First-principles data

BaSb₂F₈ (100) (C2/m), top layer F, then Sb, from the bulk band edges
functional: HSE
surface ionization energy: 8.28 eV

ordered Cd₀.₂Mg₀.₄Zn₀.₄S₀.₄Te₀.₆ (Cm)
functional: PET-OMAD-S+D3(BJ) (machine-learned potential)
transverse speed of sound in a polycrystal: 1.911 km/s
elastic Debye temperature: 216.0 K

Ti₃O₃N₂ (Cm)
functional: r²SCAN
hole mass (along b): 1.4 m_e
hole mass (at 6° from the normal to the ab plane): 2.0 m_e
hole mass (at 6° from a): 4.2 m_e

KrCl₂ (P4₂/mnm)
functional: r2SCAN+rVV10
remark: doubtful
mean electron effective mass: 1.15 m_e

orthorhombic SrCuO₂, Mo_Cu, 1 in 8
functional: HSE
remark: doubtful: the run may have ended in a false, metastable or unconverged electronic or spin state
spin polarisation near the Fermi level: -2.59 %
net spin moment of the cell: 0.503 μB

copper nickel germanide (CuNiGe₄) (R3̄m)
functional: GGA-PBEsol
bulk modulus: 110 GPa

wurtzite AlSb, Sb_Al, in the growth that favours it most
functional: r2SCAN+rVV10 with HSE06 band edges
remark: further charges may be stable
formation energy with Fermi level in mid gap: 1.54 eV

SrAgAsO₄ (Cmcm)
functional: r²SCAN
electrons per atom (filled shells, O 2p): 5.1
band centre from the valence band top (filled shells, O 2p): -3.08 eV

calcium arsenide (Ca₃As₄) (Fdd2), (130) face, top layer half a plane of As, then 2 Ca (out of 3 Ca) and 2 As, from the bulk band edges
functional: HSE
surface ionization energy: 4.17 eV

scandium germanide (Sc₅Ge₃) (P6₃/mcm), dilute Sb impurity
functional: r²SCAN
remark: it replaces Ge
heat of solution at saturation: 0.14 eV
change of volume: 7.7 Å³ per solute atom

CoHPO₃·H₂O (Pca2₁)
functional: r2SCAN+U+rVV10
Neel temperature: 6.0 K
mean field temperature: 24 K
Curie Weiss temperature: 13 K
magnon bandwidth: 7.5 meV
fastest magnon speed: 0.67 km/s
slowest magnon speed: 0.12 km/s

thallium copper zinc fluoride (Tl₃CuZn₂F₉) (C2/m)
functional: HSE
sizes of the largest moments within atomic spheres (Cu): 0.83 μB

SO₃ (P2₁/c), +3% shear strain between [001] and [010]
functional: SevenNet-l3i5+D3(BJ) (machine-learned potential)
lowest optical phonon at the zone centre (negative if imaginary): 35.11 cm⁻¹

calcium tin oxide (Ca₂SnO₄) (Pbam), Hᵢ
functional: DD-RSH-CAM
transition level above valence band (+1/-1): 4.76 eV
transition level below conduction band (+1/-1): 1.19 eV

Ge₂ON₂ (Cmc2₁)
functional: r²SCAN
remark: signs depend on the cell's orientation
Pockels coefficient (r23): -1.57 pm/V
Pockels coefficient (r33): 1.39 pm/V
Pockels coefficient (r13): -0.82 pm/V
Pockels coefficient (r51): -0.70 pm/V
Pockels coefficient (r42): -0.65 pm/V

silver magnesium bismuth oxide (Ag₃Mg₂BiO₆) (C2/m), on the lattice of Na3Mg2BiO6
functional: r²SCAN
density of states within about 0.4 eV of the Fermi level: 0.172 states/eV per atom

nickel silver telluride (NiAgTe) (P4/nmm)
functional: GGA-PBEsol
lowest optical phonon at the zone centre (negative if imaginary): 62.80 cm⁻¹
resistivity from phonons at 300 K (in the basal plane): 32.12 μΩ cm
resistivity from phonons at 300 K (along c): 35.90 μΩ cm
electron-phonon coupling constant λ: 0.471
electrons' mean free path at 300 K: 4.231 nm

Ni4BP (C2/c)
functional: r²SCAN
mean Bader charge (Ni): 0.15 e
mean Bader charge (B): -0.21 e
mean Bader charge (P): -0.38 e

Al₄CN₂O (I4̄2m), at 9 GPa
functional: GGA-PBEsol
lowest optical phonon at the zone centre (negative if imaginary): 300.0 cm⁻¹
mean lattice thermal conductivity at 300 K: 128.0 W/(m K)
lattice thermal conductivity across the c axis at 300 K: 129.5 W/(m K)
lattice thermal conductivity along the c axis at 300 K: 124.9 W/(m K)
mean lattice thermal conductivity at 300 K with a single isotope of each element: 128.2 W/(m K)

Hf3SnO8 (Cmmm)
functional: r²SCAN
mean electron effective mass: 0.67 m_e

Lu₂RuNi₃ intermetallic (R3̄m)
functional: PET-OMat-S (machine-learned potential)
lowest optical phonon at the zone centre (negative if imaginary): 89.54 cm⁻¹

ScPd₉Cu₂ intermetallic (P4/mmm)
functional: r²SCAN
states at the Fermi level per eV per atom of its element (Sc 3d): 0.21
states at the Fermi level per eV per atom of its element (Pd 4d): 0.95
states at the Fermi level per eV per atom of its element (Cu 3d): 0.14

potassium neodymium tungsten oxide (KNdW₂O₈) (C2/m)
functional: r²SCAN
mean Bader basin volume (K): 18.8 Å³
mean Bader basin volume (Nd): 16.1 Å³
mean Bader basin volume (W): 9.1 Å³
mean Bader basin volume (O): 14.3 Å³

titanium tantalum nitride (Ti₃TaN₄) (Pm3̄m)
functional: r²SCAN
superconducting temperature at other mu star (0.10): 25 K
superconducting temperature at other mu star (0.16): 18 K